Calculated properties

wolframite-type nickel(II) molybdate, under biaxial strain of -1% in the (001) plane by DFT-HSE06 (remark: not the ground state) -> volume 10.4 Å³ per atom
CaO9PbSrZr3 (space group Pnma, No. 62) by DFT-r2SCAN -> volume 13.7 Å³ per atom
As4Te3 (space group R-3m, No. 166) by DFT-PBEsol -> volume 24.9 Å³ per atom
Cd3Si2Sn2Sr2Zn (space group C2, No. 5) by SG4 -> volume 23.8 Å³ per atom
Ag3Cl6Hg (space group P2_1/c, No. 14) by r2SCAN+rVV10 -> volume 22.8 Å³ per atom
NbS2Se2Sn (space group P-3m1, No. 164), under biaxial strain of +2.4% in the (0001) plane by r2SCAN+D3(BJ) -> volume 23.1 Å³ per atom
Au2CaGa2La (space group C2/m, No. 12) by SevenNet-0 (machine-learned potential) -> volume 23.3 Å³ per atom
Tl2H2I3Br (space group Fmm2), -0.5% biaxial strain in the (001) plane by PET-MAD-S 1.6 (machine-learned potential) -> volume 32.2 Å³ per atom
Ag5Cl2PSe4 (space group Amm2, No. 38) by DFT-r2SCAN -> volume 23.6 Å³ per atom
Sc8Si5 (space group I4/mcm, No. 140) by DFT-r2SCAN -> volume 19.5 Å³ per atom
Au2CaIn4 (space group Cmmm, No. 65) by DFT-r2SCAN -> volume 24.2 Å³ per atom
Bi2GeSe5 (space group Cmc2_1, No. 36) by r2SCAN+rVV10 -> volume 30.6 Å³ per atom
Pr2Pt3 (space group Cmce) by DFT-r2SCAN -> volume 22.3 Å³ per atom
LaB2C (space group R-3m) by DFT-r2SCAN -> volume 13.0 Å³ per atom
O40OsSr16W7 (space group P1, No. 1) by r2SCANh -> volume 13.7 Å³ per atom
Ag7Au (space group Fm-3m) by DFT-r2SCAN -> volume 17.3 Å³ per atom